Calculated properties

formula & space group & case & experiment & functional & remark & result \\
\hline
MnSO$_{4}$ & F$\bar{4}$3m & - & MnSO4 (α, Cmcm): density = 3.46 g/cm³ (X-ray density, from lattice constants) & r²SCAN+U & - & energy above the ground-state hull 104 meV atom⁻¹; D$_{calc}$ 1.93 g cm⁻³ \\
Ga$_{3}$AsTe$_{2}$Se & Cm & - & - & r²SCAN with spin–orbit coupling & The undoped crystal's own electrons and holes change the coefficient by 10 μV/K or more up to 10¹⁸ per cm³ at 900 K, and the second set's often at heavier doping and lower temperature too. Those values hang on the gap, and on giving electrons and holes the same relaxation time. r2SCAN usually makes a gap too narrow. HSE06 gives these bands a gap of 1.31 eV & intrinsic conductivity normalised by the scattering time τ along the axis of highest σ at 600 K 0.0010 ×10¹⁸ per Ω m s; intrinsic conductivity normalised by the scattering time τ along the axis of highest σ at 900 K 0.038 ×10¹⁸ per Ω m s; second-highest principal conductivity over scattering time at 600 K without doping 0.00087 ×10¹⁸ per Ω m s; second-highest principal conductivity over scattering time at 900 K without doping 0.033 ×10¹⁸ per Ω m s; lowest principal conductivity over scattering time at 600 K without doping 0.00052 ×10¹⁸ per Ω m s; lowest principal conductivity over scattering time at 900 K without doping 0.020 ×10¹⁸ per Ω m s \\
CuCoAlO₄ & P4₁22, no. 91 & at 300 kelvin & - & r²SCAN+U & - & lattice thermal conductivity along the a axis 29 W/m-K; b-axis lattice thermal conductivity 29 W/m-K; c-axis lattice thermal conductivity 30 W/m-K \\
MnInAlS4 & I-4 & at 300 K & - & DFT (r2SCAN) & - & phonon frequency below which 50% of the heat is carried for a grain size of 100 nm 52 cm-1; phonon frequency below which 90% of the heat is carried for a grain size of 100 nm 104 cm-1 \\
Bi$_{2}$Te$_{3}$ & C2/m & holes & - & HSE06 with spin–orbit coupling & - & thermopower S with 1e+18 carriers/cm³ at 600 K -40 uV/K; thermopower S with 1e+19 carriers/cm³ at 600 K 82 uV/K; thermopower S with 1e+20 carriers/cm³ at 600 K 194 uV/K; thermopower S with 1e+21 carriers/cm³ at 600 K 71 uV/K \\
MgBeSi$_{2}$P$_{4}$ & I$\bar{4}$ & 600 K & - & DFT (r2SCAN) & - & lattice thermal conductivity along the a axis 15 W/m-K; b-axis lattice thermal conductivity 15 W/m-K; c-axis lattice thermal conductivity 16 W/m-K \\
amorphous Sb42Te58 & - & - & - & r²SCAN+rVV10 & a learned potential made the glass; this method failed its lab check; its conductivities tend to be low & harmonic (Allen-Feldman) thermal conductivity at 600 K 0.165 W/m-K \\
MgGa$_{2}$Si(BO$_{3}$)$_{4}$ & R$\bar{3}$ & - & - & hybrid DFT (HSE06) & - & theoretical SOC-corrected band gap 5.88 eV \\
TaNbRu2Cu4 & Pmm2 & - & - & DFT (PBEsol) & - & mean density of states in a window of roughly ±0.2 eV centred on E$_{F}$ 0.669 states/eV per atom \\
Mg$_{2}$IrIn & P6$_{3}$/mmc & - & - & DFT (r2SCAN) & - & perceptual lightness L* 79; color coordinate a* -4; b* 4; CIE 1976 a,b chroma 6 \\
C$_{21}$H$_{14}$F$_{2}$O$_{2}$ & P$\bar{1}$ & - & - & hybrid DFT (HSE06) & - & theoretical electronic band gap 3.09 eV \\
Nb$_{10}$Si$_{6}$B & P$\bar{3}$1m & - & - & DFT (r2SCAN) & - & electronic DOS at the Fermi energy 0.39 per eV per atom \\
TmP & Fm$\bar{3}$m & holes & - & hybrid DFT (HSE06) & - & thermopower S with 1e+18 carriers/cm³ at 300 K -6 uV/K; thermopower S with 1e+19 carriers/cm³ at 300 K -6 uV/K; thermopower S with 1e+20 carriers/cm³ at 300 K -5 uV/K; thermopower S with 1e+21 carriers/cm³ at 300 K 15 uV/K \\
cubic TbHg(110)/half-Heusler DyNiSb(110) junction & - & - & - & r²SCAN+rVV10 & this method failed a lab check: work of separation & separation work 2.09 J/m² \\
BaWO$_{4}$-II & - & self-trapped electron & - & DFT (r2SCAN) & - & polaron binding energy 0.61 eV; energy level below the conduction band minimum 1.56 eV; structural distortion energy ΔE$_{dist}$ 0.95 eV \\
Zr$_{3}$S$_{3}$SeTe$_{2}$ & P31m & - & - & HSE06+D3(BJ) & - & volume per atom 24.2 Å³ per atom \\
Ga(SO$_{4}$)F & P$\bar{1}$ & (011) slab, O-terminated, with S beneath, from the bulk band edges & - & hybrid DFT (HSE06) & - & surface ionization potential (IP) 11.35 eV \\
RbBa$_{4}$O$_{4}$ & I4/m & - & - & DFT (r2SCAN) & - & volume per atom 25.0 Å³ per atom \\
Rb$_{2}$TlAlSb$_{2}$ & Ibam & - & - & r²SCAN+rVV10 shifted to the HSE06 gap & - & refractive index n along [100] at λ = 589 nm 5.43; real part of the refractive index for E ∥ b at 589 nm 3.50; real part of the refractive index for E ∥ c at 589 nm 4.69 \\
Pt$_{4}$NbV$_{3}$ & I4/mmm & - & - & HSEsol & - & frequency of the lowest Γ-point optical mode (negative values denote imaginary frequencies) 82.89 cm-1 \\
C & Fd$\bar{3}$m & - & highest zone-centre phonon = 1332 cm⁻¹ (diamond, single crystal, T2g, Raman) & PET-OMat, harmonic, on a structure that the potential relaxed and DFT didn't & without LO-TO splitting & highest-frequency Γ mode without LO–TO splitting 1245 cm-1 \\
Mg3SeTe2 & Cc & (010) surface, 13.3 Å film & - & hybrid DFT (HSE06) & - & theoretical min. direct gap 3.257 eV \\
In0.75Ga0.25P/AlAs0.8125P0.1875 on GaAs(001) & - & - & - & HSE06 with spin–orbit coupling & - & conduction band offset of the second layer with respect to the first layer 0.119 eV; valence band offset of the first layer with respect to the second layer 0.225 eV; theoretical band gap E$_{g}$ of the first layer 1.615 eV; theoretical band gap E$_{g}$ of the second layer 1.959 eV \\
Ho$_{2}$MgSi$_{2}$ & P4/mbm & - & - & RPBE & - & RPBE adsorption energy of H -0.82 eV; ΔE$_{ads}$(CH$_{3}$) at the RPBE level 0.17 eV; difference in adsorption energy (H minus CH$_{3}$) calculated with the RPBE functional -0.99 eV \\